Simulation summary

vdW-DF-cx predicts that Lu1 Mg1 [Pm-3m] has a volume of the unit cell of 50.12 Å³ and a number of formula units Z of 1.
HSE12 gives H6 Li1 Rb2 Sc1 [Fm-3m] a volume of the unit cell of 608.4 Å³, a number of formula units Z of 4 and a volume per atom of 15.21 Å³.
r2SCAN meta-GGA predicts that TiBH [Cmcm] has a volume of the unit cell (Z = 4) of 94.56 Å³ and a volume per atom of 7.880 Å³.
r2SCAN+rVV10 predicts that (SCl3)(AsF6) [P212121] has a volume of the unit cell of 771.3 Å³ and a number of formula units Z of 4.
r2SCAN+U predicts that Cs1 Fe1 O4 [Pnma] has a volume of the unit cell of 454.1 Å³ and a number of formula units Z of 4.
r2SCAN meta-GGA predicts that Ba2Ag5O6 [P4/mmm] has a volume of the unit cell of 209.6 Å³ and a number of formula units Z of 1.
r2SCAN meta-GGA predicts that In3Bi [Fm-3m] has a volume of the unit cell (16 atoms) of 458.5 Å³.
DFT-LDA predicts that Cd3 Se3 Sn1 Te1 [Pmmm] has a volume of the unit cell (8 atoms) of 190.2 Å³.
GGA-PBE predicts that brookite TiO2 [Pbca] has a volume of the unit cell of 264.4 Å³ and a number of atoms in the cell of 24.
r2SCAN meta-GGA predicts that In2GaP2As [P3m1] has a volume of the unit cell of 148.7 Å³ and a number of atoms in the cell of 6.
r2SCAN+rVV10 gives Ca1 Hf3 S6 [C2/m] a volume of the unit cell (Z = 2) of 442.8 Å³.
r2SCAN meta-GGA gives As2 Cs2 In2 O1 [C2/m] a volume of the unit cell (14 atoms) of 422.1 Å³.
PBE+D3(BJ) gives Hf1 Se8 Ti2 Zr1 [P2/m] a volume of the unit cell of 267.7 Å³ and a number of formula units Z of 1.
PET-OMAD-S (machine-learned potential) gives Br2 Cl2 Cs1 Rb3 [I4/mmm] a volume of the unit cell of 628.7 Å³, a number of formula units Z of 2 and a volume per atom of 39.30 Å³.
r2SCAN meta-GGA gives CaPd2Zn [I4/mmm] a volume of the unit cell (8 atoms) of 137.2 Å³ and a volume per atom of 17.15 Å³.
MACE-MPA-0 (machine-learned potential) predicts that Ba2TaSnO6 [P4/mmm] has a volume of the unit cell of 153.4 Å³, a number of atoms in the cell of 10 and a volume per atom of 15.34 Å³.
PET-OMAD-S (machine-learned potential) gives Li4 Mg1 P2 [P42/mnm] a volume of the unit cell (Z = 2) of 206.4 Å³.
HSE06+D3 gives Ca2 Cd5 Cl2 H2 Hg5 O12 [R3m] a volume of the unit cell (hexagonal axes) of 1342 Å³, a number of formula units Z of 3 and a volume per atom of 15.98 Å³.
PET-MAD-S 1.6+D3(BJ) (machine-learned potential) gives Cs2 F1 Ga1 H4 [P4/mmm] a volume of the unit cell (8 atoms) of 161.1 Å³ and a volume per atom of 20.14 Å³.
r2SCAN meta-GGA predicts that Ag1 As1 Cu2 Se4 [P-42m] (remark: doubtful: it relaxed to a cell whose proportions differ from the given one's by over 8%) has a volume of the unit cell of 173.5 Å³ and a number of atoms in the cell of 8.
GGA-PBE predicts that Ag1 H2 Ti2 [I4/mmm] has a volume of the unit cell (10 atoms) of 108.1 Å³.
HSE06 hybrid DFT predicts that Cu4 K2 Na2 Se3 Te1 [Cm] has a volume of the unit cell of 563.5 Å³ and a number of formula units Z of 2.
r2SCAN meta-GGA gives KPbCl3 [Pm-3m] a volume of the unit cell (5 atoms) of 180.0 Å³.
PET-OMat-S (machine-learned potential) predicts that Cr1 Fe1 Ni1 Pt1 [P4mm] has a volume of the unit cell of 50.49 Å³ and a number of atoms in the cell of 4.